First-principles data

| Formula | Symmetry | System | Theory | Remark | Result | lab value |
|---|---|---|---|---|---|---|
| SnO | Cmce | - | r2SCAN+rVV10 | - | hole eff. mass (c direction) 0.33 m_e; a-axis hole mass mh,a 1.8 m_e; mh* (∥ b) 4.9 m_e | - |
| ScCl | R3̄m | - | r2SCAN+rVV10 | - | saturation magnetization 0.22 T; spin polarization at the Fermi level -75 % | - |
| Zr₃YS₆ | C2/m | start: r²SCAN | G0W0 from r2SCAN | - | hot-electron lifetime at 2 eV (G0W0) 2.7 fs; electron inelastic mean free path λ at 2 eV in the G0W0 approximation 0.8 nm; electron inelastic mean free path λ at 5 eV in the G0W0 approximation 0.5 nm | - |
| GaMnNi₂ | I4/mmm | - | PBEsol+DMFT at 600 K with a fixed double counting, paramagnetic | - | gap in the paramagnetic DMFT spectral function 0.0 eV; highest DMFT-calculated instantaneous local moment along the quantization axis 3.63 μ_B; maximum persistent local magnetic moment along one axis in the paramagnetic state (DMFT) 3.46 μ_B | GaMnNi2 (phase not stated): band gap 0 eV (metallic, no gap) |
| phenacite-type Ge₃N₄ | - | point defect Hᵢ | HSE06 hybrid DFT | - | (−/+) transition level above the valence band 3.31 eV; (−/+) transition level below the conduction band 0.39 eV | - |
| TaVSi2As2 | P4mm | +1.2% biaxial strain in the (110) plane | r2SCAN meta-GGA | - | strain along the (110) plane normal -0.422 % | - |
| orthorhombic LaInO3 | Pnma | Co on In's site | r2SCAN with HSE06 band edges | - | (−/0) acceptor level above the valence band 2.19 eV; (−/0) acceptor level below the conduction band 2.11 eV | - |
| NpGaCs₂Br₆ | C2/m | - | r2SCAN+rVV10 | - | μ_Np 3.75 μ_B | - |
| TaCs₂OF₅ | I4mm | - | r2SCAN+D3(BJ)-ATM | - | frequency of the lowest Γ-point optical mode (negative values denote imaginary frequencies) 33.53 cm-1; mean high-frequency relative permittivity 2.175; mean long-wavelength refractive index 1.475; birefringence (ne − no) 0.036 | - |
| AlGaAg₂La₄ | R3̄m | - | r2SCAN meta-GGA | - | saturation magnetization 0.028 T; spin polarization at the Fermi level 21 % | - |
| Pt₂PdF₉ | C2 | - | r2SCAN meta-GGA | - | ΔHf -1.39 eV per atom | - |
| ZnMgLa₂N | P4/mmm | - | SevenNet-l3i5 (machine-learned potential) | - | frequency of the lowest Γ-point optical mode (negative values denote imaginary frequencies) 19.78 cm-1 | - |
| wurtzite InSb | - | 600 K | r2SCAN+rVV10 | - | lattice thermal conductivity along the a axis 4.5 W/mK; phonon thermal conductivity along b 4.5 W/mK; lattice thermal conductivity along the c axis 4.5 W/mK | - |
| SnTi₄C₃ | P6₃/mmc | - | r2SCAN meta-GGA | - | total DOS at the Fermi energy calculated with SOC 0.33 per eV per atom | - |
| IrNiCl₆ | C2 | - | r2SCAN+rVV10 | - | G-modulus 15 GPa; modulus of elasticity 37 GPa | - |
| GdTe₂ | P4/nmm | - | WC | - | degree of spin polarisation around EF -71.61 %; maximum local spin moment 6.888 μ_B | - |
| Ga₂FeCl₈ | C2/c | - | r2SCAN+U+rVV10 shifted to the HSE06 gap | - | energy at which direct absorption first reaches 1 per micrometre 4.74 eV; calculated absorption onset relative to the band gap 0.83 eV; energy at which direct absorption first reaches 10 per micrometre 5.41 eV; direct optical absorption coefficient α at λ = 589 nm 0.00 per μm; ideal solar cell efficiency for a 0.5 μm thick absorber with direct absorption only 0.0 % | - |
| CuK₄CsO₂Se | P4/mmm | uniaxial [001] strain of +0.75% | r2SCAN+D3(BJ)-ATM | - | cell volume per atom 28.7 A^3/atom | - |
| Sc₆GeSe₂S₃ | C2/m | - | r2SCAN meta-GGA | - | average interband dielectric loss factor ε″ over the 800–2500 nm band 16 | - |
| AgCs₃F₇ | P4/mbm | - | r2SCAN meta-GGA | - | average Cs Bader charge 0.93 e; average Ag Bader charge 1.76 e; average F Bader charge -0.65 e | - |
| RhRu₄Sc₅ | P4/mmm | - | r2SCAN meta-GGA | - | interband part of Im ε(ω) at a photon energy of 0.5 eV 42; interband part of Im ε(ω) at a photon energy of 0.75 eV 16; interband part of Im ε(ω) at a photon energy of 1 eV 8.2; interband part of Im ε(ω) at a photon energy of 1.25 eV 6.2; interband part of Im ε(ω) at a photon energy of 1.5 eV 5.3; interband part of Im ε(ω) at a photon energy of 2 eV 8.7 | - |
| GaPtHfLi | F4̄3m | - | r2SCAN+rVV10 | - | electron effective mass 1.75 m_e | - |
| CuPdIrTi | F4̄3m | - | rMS-RPBEl | - | cell volume per atom 13.9 A^3/atom | - |
| AgGdRaS₃ | C2/m | - | r2SCAN+rVV10 | - | paramagnetic Curie temperature θp -12 K | - |
| 6H-perovskite Ir₂Ba₃LiO₉ | - | - | r2SCAN shifted to the HSE06 gap | - | long-wavelength refractive index 3.67; electronic dielectric constant 13.5; long-wavelength Δn 2.017; optical anisotropy Δn (589 nm) 3.081; energy at which direct absorption first reaches 1 per micrometre 0.50 eV | - |
| CrInSr₃O₆ | R3̄c | - | r2SCAN+U | - | EFG Vzz (Sr) 4.80 ×10²¹ V/m²; η of the EFG at Sr 0.14; size of the Sr NMR quadrupolar coupling CQ 35.4 MHz; Sr NQR frequency ν_NQR (highest line) 5.89 MHz; EFG Vzz (In) -10.4 ×10²¹ V/m²; η of the EFG at In 0.00 | - |
| InMn₂TlBr₈ | C2/m | - | r2SCAN+U+rVV10 | - | EFG Vzz (Tl) -9.45 ×10²¹ V/m²; η of the EFG at Tl 0.27; EFG Vzz (Mn) -4.85 ×10²¹ V/m²; η of the EFG at Mn 0.08; size of the Mn NMR quadrupolar coupling CQ 38.7 MHz; Mn NQR frequency ν_NQR (highest line) 11.6 MHz | - |
| monoclinic ZrO2 | P21/c | Cu on Zr's site | HSE06 hybrid DFT | further charges may be stable | (+/2+) double donor level above the valence band 0.71 eV; (+/2+) double donor level below the conduction band 4.55 eV; (0/+) donor level above the valence band 1.08 eV; (0/+) donor level below the conduction band 4.17 eV; (−/0) acceptor level above the valence band 1.14 eV | - |
| AlTa₆Sb | Pm3̄ | - | r2SCAN meta-GGA | - | K0 193 GPa | - |
| NaN₄H₁₂B | Cc | - | r2SCAN meta-GGA | - | EFG Vzz (Na) -0.74 ×10²¹ V/m²; η of the EFG at Na 0.17; size of the Na NMR quadrupolar coupling CQ 1.87 MHz; Na NQR frequency ν_NQR (highest line) 0.939 MHz; EFG Vzz (B) 0.09 ×10²¹ V/m²; η of the EFG at B 0.52 | - |
| Th2Ta2O9 | C2221 | - | r2SCAN shifted to the HSE06 gap | - | refractive index at 589 nm for light polarized along a 2.19; RI at 589 nm (along b) 2.18; refractive index for 589 nm light polarised parallel to the c-axis 2.23 | - |
| TiFeTlS₃ | P1̄ | - | r2SCAN meta-GGA | - | Ti 3d-band center vs. VBM (occupied states) -2.84 eV; S 3p electron count per atom (filled states) 4.7; S 3p-band center vs. VBM (occupied states) -3.64 eV | - |